crystal & space group & case & method & remark & highest power factor over relaxation time (300 K) [×10¹⁰ W/(m K² s)] & highest power factor over relaxation time (600 K) [×10¹⁰ W/(m K² s)] & highest power factor over relaxation time (900 K) [×10¹⁰ W/(m K² s)] \\
\hline
cubic silver hexafluorophosphate & Fm-3m & p-type conduction & HSE06 with spin–orbit coupling & The holes are so heavy that they may hop rather than move in bands, which the calculation assumes & 15 & 13 & 10 \\